According to PBE+D3(BJ), Al4N2PAs (Imm2) has a conventional cell volume of 306.0 Å³ and a number of formula units Z of 2.